With DFT-r2SCAN, we obtain for Chevrel-phase PuMo₆Se₈ a volume of 20.8 Å³ per atom.
Calculations on Ga₃Al₂PAs₄ (R3m, No. 160) (uniaxially strained by -2.4% along [112̄0]) with DFT-r2SCAN yield a lowest optical phonon at the zone centre (negative if imaginary) of 48.09 cm⁻¹.
Calculations on Cu3PTe4 (I-42m) with DFT-r2SCAN yield a density of states within about 0.2 eV of the Fermi level of 0.151 states/eV per atom.
Calculations on Ta₇Mo₅ (Cmmm, No. 65) with DFT-r2SCAN yield a bulk modulus of 230 GPa.
Calculations on CdAlAsSe (R3m, No. 160) with TASK yield a theoretical excess of the least direct gap over the band gap in TASK of 0.00 eV.
With DFT-PBEsol, we obtain for NaInSeTe (I212121) a formation energy of -0.64 eV per atom.
Calculations on Ba₂Cu₆GaSi (R3̄m, No. 166) with DFT-r2SCAN yield an electrons per atom (filled shells, Ga 4p) of 3.2, a band centre from the Fermi level (filled shells, Ga 4p) of -2.27 eV, an electrons per atom (filled shells, Si 3p) of 3.8 and a band centre from the Fermi level (filled shells, Si 3p) of -3.38 eV.
With DFT-r2SCAN, we obtain for β-molybdenum monoboride (Cmcm, No. 63) a highest phonon energy of 91 meV.
Calculations on monolayer PdSe₂ stacked on monolayer PtSSe with r2SCAN+rVV10 yield a binding energy of 15.5 meV/Å², a spacing of 3.28 Å and an interface dipole of -0.00662 eV.
Calculations on Mg on Y's site in rhombohedral YOF (R-3m) with r2SCAN with HSE06 band edges yield a transition level above valence band (+2/+1) of 0.75 eV, a transition level below conduction band (+2/+1) of 5.89 eV, a transition level above valence band (+1/-1) of 1.55 eV and a transition level below conduction band (+1/-1) of 5.10 eV.
Calculations on Mg₄RhPd₂Au (R3̄m, No. 166) (uniaxially strained by +1% along [0001]) with r2SCAN+SOC yield a density of states within about 0.2 eV of the Fermi level of 0.402 states/eV per atom, an energy relative to the unstrained cell of 0.783 meV/atom and a uniaxial stress, positive in tension of 1.608 GPa.
With DFT-r2SCAN, we obtain for Y2AgZn2 (C2/m) a unscreened plasma energy of free electrons of 2.79 eV, a least unscreened plasma energy over polarisations of 2.27 eV, a lowest plasmon of 12.24 eV, a plasmonic quality −ε1/ε2 at 633 nm of 0.76, a sunlight absorbed by an opaque piece of 36 % and a daylight through a 10 nm film of 38 %.